Calculated properties

[HISS+SOC] Ge₄SiC₃ [P3m1, #156]: calculated band-gap energy = 0.00 eV
[DFT-r2SCAN] HfZr₂NiCu₂Al₃ [Amm2, #38]: calculated band-gap energy = 0.00 eV
[HISS] Ge₃Sn₃C₂ [Pmm2, #25]: calculated band-gap energy = 0.00 eV
[HISS] MgPbHg₂S₄ [Cm, #8], at the lattice parameters of MgCdHg₂S₄: calculated band-gap energy = 1.27 eV
[DFT-HSE06] Zn₀.₅Mg₀.₅V₂O₄ [I4₁/a, #88], randomly mixed alloy: calculated band-gap energy = 2.79 eV
[DFT-r2SCAN] Zr₂CrNiIr₂Al₂ [P4̄m2, #115]: calculated band-gap energy = 0.00 eV
[DFT-HSE06] Sr₂Pt₃O₉ [I23, #197]: calculated band-gap energy = 0.00 eV
[DFT-HSE06] Cd₂TeS [P4̄m2, #115]: calculated band-gap energy = 1.38 eV